Calculated properties

Ba2ScGaTe5 (Cmc21) by r²SCAN+rVV10 → electron density of states mass 0.41 m_e, effective density of conduction states at 300 K 6.5e+18 per cm³, distance to the next conduction band 0.28 eV, hole mass 0.85 m_e, hole density of states mass 1.1 m_e, effective density of valence states at 300 K 2.8e+19 per cm³
Bi6ZnO4(AsO4)4 (P1) by DFT-r2SCAN → electron density of states mass 2.4 m_e, effective density of conduction states at 300 K 9.4e+19 per cm³, distance to the next conduction band 0.07 eV, hole mass 8.4 m_e, hole density of states mass 7.4 m_e, effective density of valence states at 300 K 5.1e+20 per cm³
KSc5S8 (C2/m) by DFT-r2SCAN → electron density of states mass 3.1 m_e, effective density of conduction states at 300 K 1.3e+20 per cm³, distance to the next conduction band 0.23 eV, hole mass 0.77 m_e, hole density of states mass 1.1 m_e, effective density of valence states at 300 K 2.9e+19 per cm³
AuAlCr4S8 (F-43m) by DFT-r2SCAN → electron density of states mass 0.94 m_e, effective density of conduction states at 300 K 2.3e+19 per cm³, distance to the next conduction band of its spin 0.19 eV, hole mass 3.0 m_e, hole density of states mass 7.2 m_e, effective density of valence states at 300 K 4.8e+20 per cm³
MgHgSe2 (P1) by r²SCAN+rVV10 → electron density of states mass 0.19 m_e, effective density of conduction states at 300 K 2e+18 per cm³, distance to the next conduction band 1.40 eV, hole mass 1.1 m_e, hole density of states mass 1.7 m_e, effective density of valence states at 300 K 5.5e+19 per cm³
β-magnesium molybdate by DFT-r2SCAN → electron density of states mass 4.3 m_e, effective density of conduction states at 300 K 2.3e+20 per cm³, distance to the next conduction band 0.04 eV, hole mass 7.1 m_e, hole density of states mass 8.0 m_e, effective density of valence states at 300 K 5.6e+20 per cm³
CaPuO2(SeO3)2 (P-1) by DFT-r2SCAN → electron density of states mass 11 m_e, effective density of conduction states at 300 K 9.7e+20 per cm³, distance to the next conduction band of its spin 0.01 eV, distance to the conduction bottom of the other spin 0.34 eV, hole mass 7.0 m_e, hole density of states mass 4.6 m_e
AlSnTaO6 (P-31c) by DFT-r2SCAN → electron density of states mass 1.1 m_e, effective density of conduction states at 300 K 2.9e+19 per cm³, distance to the next conduction band 0.97 eV, hole mass 2.0 m_e, hole density of states mass 5.7 m_e, effective density of valence states at 300 K 3.4e+20 per cm³
12R-Cs2NaAlF6 by DFT-r2SCAN → electron density of states mass 0.48 m_e, effective density of conduction states at 300 K 8.2e+18 per cm³, distance to the next conduction band 1.17 eV, hole density of states mass 27 m_e, effective density of valence states at 300 K 3.5e+21 per cm³, distance to the next valence band 0.03 eV
BaCa2Te3 (P-3m1) by r²SCAN+rVV10 → electron density of states mass 0.96 m_e, effective density of conduction states at 300 K 2.4e+19 per cm³, distance to the next conduction band 1.36 eV, hole mass 0.56 m_e, hole density of states mass 0.55 m_e, effective density of valence states at 300 K 1e+19 per cm³
Er3CuSiS7 (P63) by DFT-r2SCAN → electron density of states mass 1.2 m_e, effective density of conduction states at 300 K 3.4e+19 per cm³, distance to the next conduction band 0.52 eV, hole mass 1.3 m_e, hole density of states mass 2.2 m_e, effective density of valence states at 300 K 8.2e+19 per cm³
NaCr3O8 (C2/m) by r²SCAN+U → electron density of states mass 7.4 m_e, effective density of conduction states at 300 K 5e+20 per cm³, distance to the next conduction band of its spin 0.02 eV, hole mass 13 m_e, hole density of states mass 12 m_e, effective density of valence states at 300 K 1e+21 per cm³